{"compound": "Ga6Co6Zr", "space_group": "Immm, no. 71", "method": "r2SCAN meta-GGA", "formation energy [eV/atom]": -0.29}
{"compound": "Cu4ZnO3", "space_group": "P2/m", "method": "r2SCAN meta-GGA", "formation energy [eV/atom]": -0.73}
{"compound": "Ga3ZnLa", "space_group": "I-4m2, no. 119", "method": "r2SCAN meta-GGA", "formation energy [eV/atom]": -0.59}
{"compound": "PtTeSe4", "space_group": "C2/m", "method": "r2SCAN+rVV10", "formation energy [eV/atom]": -0.16}
{"compound": "GaPtSc2", "space_group": "P4/mmm, no. 123", "method": "r2SCAN meta-GGA", "formation energy [eV/atom]": -0.99}
{"compound": "FeCuSb", "space_group": "P4/nmm, no. 129", "method": "HSE06 hybrid DFT", "remark": "doubtful: it includes the strain energy of another functional's geometry", "formation energy [eV/atom]": -0.04}
{"compound": "Sc4ZrN2", "space_group": "P-3m1", "method": "r2SCAN meta-GGA", "formation energy [eV/atom]": -1.24}
{"compound": "Cu2BiNaF8", "space_group": "I422, no. 97", "method": "r2SCAN+U", "formation energy [eV/atom]": -2.34}
{"compound": "GaInAg2Te2Se2", "space_group": "C2, no. 5", "method": "r2SCAN+rVV10", "formation energy [eV/atom]": -0.40}
{"compound": "V6O13", "space_group": "C2/m", "method": "DFT (PBEsol)", "formation energy [eV/atom]": -2.42, "measured": "formation enthalpy = -4456 kJ/mol (298 K)"}
{"compound": "CoOs3Nb2", "space_group": "R-3m, no. 166", "method": "MACE-MPA-0 (machine-learned potential)", "formation energy [eV/atom]": -0.10}
{"compound": "MgV4O20P4", "space_group": "P1, no. 1", "method": "r2SCAN+U", "formation energy [eV/atom]": -2.48}
{"compound": "Zn4PdNi15", "space_group": "P4/mmm, no. 123", "method": "r2SCAN meta-GGA", "formation energy [eV/atom]": -0.07}
{"compound": "Mg2BaLi2Ge2", "space_group": "R-3m, no. 166", "method": "PET-OMAD-S (machine-learned potential)", "formation energy [eV/atom]": -0.45}
{"compound": "Ca2C", "space_group": "Fm-3m, no. 225", "method": "RPA@r2SCAN", "formation energy [eV/atom]": 0.28}
{"compound": "Cr4SnGeC2", "space_group": "P-6m2", "method": "r2SCAN meta-GGA", "formation energy [eV/atom]": 0.00}
{"compound": "Pu2O(PO4)2", "space_group": "Cmce", "method": "r2SCAN meta-GGA", "formation energy [eV/atom]": -2.96}
{"compound": "Co2La6C", "space_group": "C2/m, no. 12", "method": "r2SCAN+rVV10", "formation energy [eV/atom]": -0.02}
{"compound": "Zn2Mg2CaSrGe4", "space_group": "C222, no. 21", "method": "vdW-DF-C09", "remark": "doubtful: it includes the strain energy of another functional's geometry", "formation energy [eV/atom]": -0.45}
{"compound": "NaRb3Cs4Br8", "space_group": "R-3m, no. 166", "method": "r2SCAN+rVV10", "formation energy [eV/atom]": -1.95}
{"compound": "AgMgCa2", "space_group": "Amm2, no. 38", "method": "r2SCAN meta-GGA", "formation energy [eV/atom]": -0.14}
{"compound": "AlZr2Si", "space_group": "Amm2, no. 38", "method": "r2SCAN meta-GGA", "formation energy [eV/atom]": -0.79}
{"compound": "Pd4Si", "space_group": "Cmmm, no. 65", "method": "r2SCAN meta-GGA", "formation energy [eV/atom]": -0.48}
{"compound": "MgAg2SnS4", "space_group": "P-42m", "method": "r2SCAN meta-GGA", "formation energy [eV/atom]": -0.66}